silver tantalate (F-43m, No. 216) was studied in r²SCAN, where its total spin moment per formula unit equals 0.00 μB. CoCu2O2S2Sr2 (I4/mmm, No. 139) was studied in HSE06 (remark: other calculations of this phase find no net moment), where its total spin moment per formula unit equals 2.68 μB. Within r2SCAN+rVV10, CSbSc3 (Pm-3m, No. 221) is found to have a total spin moment per formula unit of 0.00 μB. Ag2GaTe4Tl (I-4, No. 82) was studied in HSE06+D3, where its total spin moment per formula unit equals 0.00 μB. diiron trioxide (C2/m, No. 12) was studied in r2SCAN+U+rVV10, where its total spin moment per formula unit equals 0.00 μB. Cu32MgCd15O64 (I-4) was studied in r2SCAN+U, where its total spin moment per formula unit equals 0.00 μB. ClLi6O5P (F-43m, No. 216) was studied in r2SCAN+rVV10, where its total spin moment per formula unit equals 0.00 μB. Within r²SCAN, Ta5Pt (C2/m) is found to have a total spin moment per formula unit of 0.00 μB.